With r2SCAN, we obtain for CrAg (P4/nmm) a unit cell volume of 64.76 Å³ and a number of atoms in the cell of 4.
Calculations on Na2CaCl4 (No. 65) with BEEF-vdW yield a cell volume V (Z = 2) of 376.8 Å³.
Calculations on Ag3TiF7 (R3m) with revTPSS yield a cell volume V (hexagonal axes, 33 atoms) of 439.2 Å³.
Calculations on ordered Sc0.75Al0.25N (No. 139) with mBEEF yield a cell volume V (16 atoms) of 173.0 Å³.